First-principles data

Within DFT-r2SCAN, Ca2PtGa10 (space group I4/mmm) is found to have a reflectance (450 nm) of 61 %, a reflectance (550 nm) of 60 %, a reflectance (633 nm) of 56 % and a reflectance (650 nm) of 55 %.
Lu2Pd2Pb (space group P4/mbm) was studied in DFT-r2SCAN (remark: has imaginary modes; without LO-TO splitting), where its highest zone-center phonon equals 170 cm⁻¹.